monoclinic nickel tungstate by r2SCAN+U -> stiffness matrix element C46 -25.5 GPa